First-principles data

InAsSb2Se2Te4 (Imm2, #44) was studied in PET-OMAD-S (machine-learned potential), where its cell volume V equals 548.1 Å³ and its number of atoms in the cell equals 20.
ScCa2Se3 (C2/m, #12) was studied in r2SCAN, where its volume of the conventional unit cell equals 285.6 Å³ and its number of formula units Z equals 2.
Au3Cu4CoRu (Imm2, #44) was studied in PBEsol, where its unit cell volume (Z = 2) equals 245.1 Å³.
Ga2S2Te (Cc, #9) was studied in r2SCAN, where its conventional cell volume (20 atoms) equals 521.6 Å³ and its volume per atom equals 26.08 Å³.
B1 AgCl was studied in GFN1-xTB (tight binding), where its cell volume V (Z = 4) equals 173.7 Å³ and its volume per atom equals 21.72 Å³.
Within PET-OMat-S (machine-learned potential), Bi2ZnBa2 (Ibam, #72) is found to have a volume of the conventional unit cell of 780.9 Å³, a number of atoms in the cell of 20 and a volume per atom of 39.04 Å³.
AuPSeS (P1, #1) was studied in r2SCAN+D3(BJ), where its unit-cell volume (8 atoms) equals 186.5 Å³.
glaserite NaK3S2O8 was studied in PET-MAD-S 1.6 (machine-learned potential), where its conventional cell volume (14 atoms) equals 201.9 Å³.
LaNiGa5 (P4/mmm) was studied in HSE06, where its unit cell volume (Z = 1) equals 131.5 Å³ and its volume per atom equals 18.78 Å³.
SnZnAu2S4 (I-4, #82) was studied in PBEsol, where its cell volume V (Z = 2) equals 354.8 Å³ and its volume per atom equals 22.18 Å³.
Pd3RuSi2Ge2 (Pm, #6) was studied in r2SCAN, where its volume of the unit cell (8 atoms) equals 120.4 Å³.
Cd4P2I3 (Pbca) was studied in optB88-vdW, where its unit cell volume (72 atoms) equals 2132 Å³.